DFT results

Q: What does a learned potential, harmonic, on a structure that the potential relaxed and DFT didn't give for Tl₂In₄SnSe₈ in P4, tetragonal?
A: The ratio of the lowest phonon gap's upper edge to its lower (1 if there is no gap) by a learned potential is 1.23, the zero-point energy by a learned potential is 21.3 meV per atom and the vibrational entropy at 298 K by a learned potential is 681 J/(mol K).

Task: estimate the r2SCAN result for HfZnIn2 in P4/mmm.
Answer: energy above hull 35 meV/atom, cohesive energy 3.36 eV/atom, states at Fermi level 0.27 per eV per atom, unenhanced Sommerfeld coefficient 2.60 mJ/(mol K²), density 9.98 g/cm³ and formation energy with spin-orbit coupling -0.203 eV/atom

Q: What does r2SCAN, quasi-harmonic to first order, at constant pressure, with the electrons' part, if any give for rhombohedral Lu₆MoO₁₂?
A: The heat capacity at constant pressure at 300 K by r2SCAN is 382 J/(mol K).

Task: estimate the r2SCAN result for Ca2Zn6Sn in P-3m1.
Answer: energy above hull 86 meV/atom, cohesive energy 2.09 eV/atom, states at Fermi level 0.32 per eV per atom, unenhanced Sommerfeld coefficient 6.84 mJ/(mol K²), density 5.62 g/cm³ and formation energy with spin-orbit coupling -0.286 eV/atom

Task: estimate the r2SCAN result for MnP-type molybdenum monoarsenide (MoAs).
Answer: vibrational entropy (50 K) 3.6 J/(mol K), vibrational entropy (100 K) 16.2 J/(mol K), vibrational entropy (200 K) 41.0 J/(mol K), vibrational entropy (298 K) 58.8 J/(mol K), vibrational entropy (600 K) 92.2 J/(mol K) and vibrational entropy (1000 K) 117.4 J/(mol K)

Q: What does a learned potential, harmonic, at constant volume, without any electrons' part, on a structure that the potential relaxed and DFT didn't give for YRu₃B₂ in P6/mmm, hexagonal (element: Y)?
A: The harmonic heat capacity at 298 K by a learned potential is 126.0 J/(mol K).

Q: What does r2SCAN give for IrPd₃Ge₂ in Ibam, orthorhombic?
A: The energy above hull is 64 meV/atom, the cohesive energy is 4.91 eV/atom, the states at Fermi level is 0.35 per eV per atom, the unenhanced Sommerfeld coefficient is 5.04 mJ/(mol K²), the density is 11.61 g/cm³ and the formation energy with spin-orbit coupling is -0.372 eV/atom.

Task: estimate the PBEsol+DMFT result for SrNiAgSi in R3m, rhombohedral.
Answer: electronic heat capacity coefficient γ 5.444 mJ/(mol K²)

Q: What does r2SCAN give for CrIr₃ in Pmmn, orthorhombic?
A: The energy above hull is 66 meV/atom, the cohesive energy is 6.40 eV/atom, the states at Fermi level is 0.89 per eV per atom, the unenhanced Sommerfeld coefficient is 8.40 mJ/(mol K²), the density is 18.99 g/cm³ and the formation energy with spin-orbit coupling is -0.187 eV/atom.

Q: What does r2SCAN give for Y2TiNi3Ge4 in P-4m2?
A: The energy above hull is 61 meV/atom, the cohesive energy is 4.96 eV/atom, the states at Fermi level is 0.43 per eV per atom, the unenhanced Sommerfeld coefficient is 10.1 mJ/(mol K²) and the density is 6.92 g/cm³.

Q: What does r2SCAN give for potassium plumbate (K₂PbO₃) in Pnma, orthorhombic?
A: The vibrational entropy (50 K) is 21.6 J/(mol K), the vibrational entropy (100 K) is 62.4 J/(mol K), the vibrational entropy (200 K) is 130.8 J/(mol K), the vibrational entropy (298 K) is 180.0 J/(mol K), the vibrational entropy (600 K) is 277.2 J/(mol K) and the vibrational entropy (1000 K) is 351.6 J/(mol K).

Q: What does r2SCAN give for MgPd₄Au in Cmmm, orthorhombic?
A: The energy above hull is 1 meV/atom, the cohesive energy is 3.96 eV/atom, the states at Fermi level is 0.58 per eV per atom, the unenhanced Sommerfeld coefficient is 8.16 mJ/(mol K²), the density is 11.57 g/cm³ and the formation energy with spin-orbit coupling is -0.378 eV/atom.

Task: estimate the PBEsol+DMFT result for Nb₃Ru in P4/mmm, tetragonal.
Answer: electronic heat capacity coefficient γ 5.672 mJ/(mol K²)

Task: estimate the PBEsol+DMFT result for Nb2WMo6 in C2/m.
Answer: electronic heat capacity coefficient γ 12.141 mJ/(mol K²)

Task: estimate the r2SCAN result for Ni3RhCu in P21/m.
Answer: energy above hull 56 meV/atom, cohesive energy 4.60 eV/atom, states at Fermi level 0.94 per eV per atom, unenhanced Sommerfeld coefficient 11.05 mJ/(mol K²) and density 9.90 g/cm³

Task: estimate the r2SCAN result for La₅Au₄Zn in P4/mmm, tetragonal.
Answer: energy above hull 49 meV/atom, cohesive energy 4.22 eV/atom, states at Fermi level 0.78 per eV per atom, unenhanced Sommerfeld coefficient 18.5 mJ/(mol K²), density 9.61 g/cm³ and formation energy with spin-orbit coupling -0.750 eV/atom

Q: What does r2SCAN give for V₄Cr₅Al in P4/mmm, tetragonal?
A: The energy above hull is 89 meV/atom, the cohesive energy is 3.99 eV/atom, the states at Fermi level is 0.82 per eV per atom, the unenhanced Sommerfeld coefficient is 19.3 mJ/(mol K²) and the density is 6.20 g/cm³.

Task: estimate the r2SCAN result for YSc₄S₄ in C2/m, monoclinic.
Answer: energy above hull 39 meV/atom, cohesive energy 5.44 eV/atom, states at Fermi level 0.56 per eV per atom, unenhanced Sommerfeld coefficient 11.97 mJ/(mol K²) and density 3.71 g/cm³

Q: What does r2SCAN give for β-Mn₃Al₉Si?
A: The isochoric heat capacity (50 K) is 25 J/(mol K), the isochoric heat capacity (100 K) is 124 J/(mol K), the isochoric heat capacity (200 K) is 243 J/(mol K), the isochoric heat capacity (298 K) is 283 J/(mol K), the isochoric heat capacity (600 K) is 313 J/(mol K) and the isochoric heat capacity (1000 K) is 320 J/(mol K).

Q: What does r2SCAN give for Ni₅Si₃ in Cmmm, orthorhombic?
A: The energy above hull is 57 meV/atom, the cohesive energy is 5.12 eV/atom, the states at Fermi level is 0.40 per eV per atom, the unenhanced Sommerfeld coefficient is 7.52 mJ/(mol K²) and the density is 7.35 g/cm³.

Task: estimate the self-consistent phonons (a learned potential corrected by r2SCAN, on DFT's structure as the potential relaxed it when warm) result for CuGaSi₂As₄ in I4̄2m, tetragonal (temperature: 300).
Answer: vibrational free energy at 300 K by SCPH in a potential corrected to r2SCAN -5.0 meV per atom, vibrational entropy at 300 K by SCPH in a potential corrected to r2SCAN 234.4 J/(mol K), temperature from which it is stable by SCPH in a potential corrected to r2SCAN 0.0 K and anharmonicity σ, without zero-point motion, at 300 K by SCPH in a potential corrected to r2SCAN 0.18

Task: estimate the r2SCAN+U result for barium nickel tantalate (Ba₃NiTa₂O₉) in P3̄m1, trigonal.
Answer: vibrational entropy (50 K) 27 J/(mol K), vibrational entropy (100 K) 98 J/(mol K), vibrational entropy (200 K) 238 J/(mol K), vibrational entropy (298 K) 351 J/(mol K), vibrational entropy (600 K) 584 J/(mol K) and vibrational entropy (1000 K) 768 J/(mol K)

Q: What does r2SCAN+rVV10 give for Sn₃SeS₂ in Immm, orthorhombic?
A: The energy above hull is 80 meV/atom, the cohesive energy is 3.64 eV/atom, the states at Fermi level is 0.015 per eV per atom, the unenhanced Sommerfeld coefficient is 0.24 mJ/(mol K²), the density is 5.52 g/cm³ and the formation energy with spin-orbit coupling is -0.416 eV/atom.

Q: What does r2SCAN, harmonic give for ε-TiH2 in I4/mmm?
A: The ratio of the lowest phonon gap's upper edge to its lower (1 if there is no gap) by r2SCAN is 3.03, the zero-point energy by r2SCAN is 170.1 meV per atom and the vibrational entropy at 298 K by r2SCAN is 26.4 J/(mol K).
In the lab, it shows a standard entropy of 29.7 J/(mol K) (298.15 K).